Calculated properties

Task: estimate the PBEsol result for SrPbSTe (#160).
Answer: volume of the unit cell (hexagonal axes) 365.1 Å³, number of formula units Z 3 and volume per atom 30.42 Å³